crystal & symmetry & functional & result & observed \\
\hline
W$_2$Tb$_2$Si$_2$C & C2/m & DFT (r2SCAN) & crystal density 10.14 g/cc; E$_{hull}$ (compound itself excluded from the hull) -46 meV per atom; electronic density of states at the Fermi level N(E$_F$) 0.25 per eV per atom & - \\
BaK$_2$Br$_6$ & P4/mmm & DFT (r2SCAN) & mean atomic volume 34.5 Å3/atom & - \\
FeY$_2$BaO$_5$ & P4/mbm & PBE+U & lattice parameter along the a axis 6.571 Å; unit-cell parameter c 5.868 Å & - \\
InScSi$_2$O$_7$ & C2 & DFT (PBE) & theoretical band gap E$_g$ 3.72 eV & - \\
PtCsO$_2$ & C2/m & DFT (r2SCAN) & net magnetic moment μ 0.00 μB per atom & - \\
Be$_2$Tc & P$\bar{6}$2m & DFT (r2SCAN) & crystal density 5.91 g/cc; E$_{hull}$ (compound itself excluded from the hull) 781 meV per atom; atomisation energy per atom 4.26 eV atom⁻¹; electronic density of states at the Fermi level N(E$_F$) 0.63 per eV per atom & - \\
Al$_2$SiO$_5$ & Pnnm & DFT (r2SCAN) & crystal density 3.15 g/cc; E$_{hull}$ (compound itself excluded from the hull) -5 meV per atom; atomisation energy per atom 6.46 eV atom⁻¹ & density 3.18 g/cm³ (andalusite) \\
NbZrC & R3m & DFT (r2SCAN) & mean atomic volume 15.6 Å3/atom & - \\